Calculated properties

We ran r²SCAN+rVV10 on the Ag(111)–1L PtTe2 interface and found that its unrelaxed separation energy per unit area is 0.966 J/m^2, its monolayer–substrate separation is 2.657 Å and its WF of the contact is 4.392 eV.
When Pt5ZnTe (P4/mmm) is calculated with r2SCAN meta-GGA, the imaginary part of the interband dielectric function at 0.5 eV is 49, the imaginary part of the interband dielectric function at 0.75 eV is 63, the imaginary part of the interband dielectric function at 1 eV is 66, the imaginary part of the interband dielectric function at 1.25 eV is 89, the imaginary part of the interband dielectric function at 1.5 eV is 60 and the imaginary part of the interband dielectric function at 2 eV is 32.